Computed values

GaZnAu2Sr [I-4m2, no. 119] was studied in PET-OMat-S (machine-learned potential) (remark: without LO-TO splitting), where its highest zone-center phonon frequency equals 149 cm⁻¹.
Within r2SCAN+U, sodium iron carbonophosphate [P2_1/m, no. 11] (remark: without LO-TO splitting) is found to have a highest zone-center phonon frequency of 1533 cm⁻¹.
CsTlY2S4 [P-6m2] was studied in r2SCAN+rVV10 (remark: without LO-TO splitting), where its highest zone-center phonon frequency equals 314 cm⁻¹.
Cu3Ag2Ta [P4mm, no. 99] (at a pressure of 8 GPa) was studied in PET-MAD-S 1.6 (machine-learned potential) (remark: without LO-TO splitting), where its highest zone-center phonon frequency equals 245 cm⁻¹.
Within r2SCAN+rVV10, Sr3GeO [Pnma] (remark: without LO-TO splitting) is found to have a highest zone-center phonon frequency of 371 cm⁻¹.
Ag3SCl2 [Immm, no. 71] was studied in SevenNet-l3i5 (machine-learned potential) (remark: doubtful: it relaxed to a cell whose proportions differ from the given one's by over 8%; without LO-TO splitting), where its highest zone-center phonon frequency equals 198 cm⁻¹.
Within HSEsol, Cu2HgPbS4 [I-42m] (+2% biaxial strain in the (001) plane) (remark: without LO-TO splitting) is found to have a highest zone-center phonon frequency of 324 cm⁻¹.
Within SevenNet-0 (machine-learned potential), Pt8Zr [I4/mmm, no. 139] (remark: without LO-TO splitting) is found to have a highest zone-center phonon frequency of 141 cm⁻¹.
Within EAM (force field), Ta4Ti [R-3m, no. 166] (under biaxial strain of -2.4% in the (0001) plane) (remark: without LO-TO splitting) is found to have a highest zone-center phonon frequency of 246 cm⁻¹.
CuNi2Co3 [C2/m, no. 12] was studied in EAM (force field) (remark: without LO-TO splitting), where its highest zone-center phonon frequency equals 314 cm⁻¹.
Mg2SrH6 [P-31m, no. 162] was studied in DFT (LDA) (remark: without LO-TO splitting), where its highest zone-center phonon frequency equals 1347 cm⁻¹.
CuAsS [P-3m1, no. 164] was studied in DFT (LDA) (remark: without LO-TO splitting), where its highest zone-center phonon frequency equals 360 cm⁻¹.
Within SevenNet-0 (machine-learned potential), AlCuNiSc [P-3m1, no. 164] (remark: without LO-TO splitting) is found to have a highest zone-center phonon frequency of 295 cm⁻¹.
pyrochlore lutetium titanate (at a pressure of 6 GPa) was studied in DFT-PBEsol (remark: without LO-TO splitting), where its highest zone-center phonon frequency equals 813 cm⁻¹.
Within GFN1-xTB (tight binding), SnTi3S8 [C2/m] (remark: doubtful: it relaxed to a cell whose proportions differ from the given one's by over 8%; without LO-TO splitting) is found to have a highest zone-center phonon frequency of 368 cm⁻¹.
Sc3N2S [Immm, no. 71] was studied in DFT-PBEsol (remark: without LO-TO splitting), where its highest zone-center phonon frequency equals 496 cm⁻¹.
PtLaSb [P6_3/mmc, no. 194] was studied in SevenNet-0 (machine-learned potential) (remark: without LO-TO splitting), where its highest zone-center phonon frequency equals 181 cm⁻¹.
NH4F·NH3 [Pca2_1, no. 29] was studied in r2SCAN+rVV10 (remark: without LO-TO splitting), where its highest zone-center phonon frequency equals 3508 cm⁻¹.
Al4InNAs4 [R3m, no. 160] (in the InGa4NAs4 lattice) was studied in GFN1-xTB (tight binding) (remark: without LO-TO splitting), where its highest zone-center phonon frequency equals 546 cm⁻¹.
Within r2SCAN+D4, calcium peroxide [C2/c, no. 15] (+1% uniaxial strain parallel to [010]) (remark: without LO-TO splitting) is found to have a highest zone-center phonon frequency of 895 cm⁻¹.
Within Stillinger-Weber (force field), Cd3HgSeTe3 [P3m1, no. 156] (remark: without LO-TO splitting) is found to have a highest zone-center phonon frequency of 236 cm⁻¹.
Within r2SCAN+U, FeMnSbO6 [P4_2nm, no. 102] (remark: without LO-TO splitting) is found to have a highest zone-center phonon frequency of 770 cm⁻¹.
Within PET-OMAD-S (machine-learned potential), GaIn5N5As [P3m1, no. 156] (remark: without LO-TO splitting) is found to have a highest zone-center phonon frequency of 602 cm⁻¹.
Within r2SCAN+U, MnLiKO2 [C2/m, no. 12] (remark: without LO-TO splitting) is found to have a highest zone-center phonon frequency of 578 cm⁻¹.
AuRb2SbS4 [Pbcm, no. 57] was studied in r2SCAN+rVV10 (remark: has imaginary modes; without LO-TO splitting), where its highest zone-center phonon frequency equals 422 cm⁻¹.
AgCu2 [Fd-3m, no. 227] was studied in DFT (LDA) (remark: without LO-TO splitting), where its highest zone-center phonon frequency equals 370 cm⁻¹.
Al3NiEr3Ge2 [P-62m, no. 189] was studied in DFT-r2SCAN (remark: without LO-TO splitting), where its highest zone-center phonon frequency equals 349 cm⁻¹.
BaLa5Te8 [I-4] was studied in DFT-PBEsol (remark: without LO-TO splitting), where its highest zone-center phonon frequency equals 132 cm⁻¹.
Within WC, BaTeSe2 [P4mm, no. 99] (remark: without LO-TO splitting) is found to have a highest zone-center phonon frequency of 143 cm⁻¹.
In2CuAgS4 [I-4, no. 82] (at a pressure of 4 GPa) was studied in PET-MAD-S 1.6 (machine-learned potential) (remark: without LO-TO splitting), where its highest zone-center phonon frequency equals 338 cm⁻¹.
Within DFT-PBEsol, GaBiSO6 [P312, no. 149] (remark: without LO-TO splitting) is found to have a highest zone-center phonon frequency of 731 cm⁻¹.
Within r2SCAN+U, sodium cobalt carbonophosphate [P2_1, no. 4] (remark: without LO-TO splitting) is found to have a highest zone-center phonon frequency of 1538 cm⁻¹.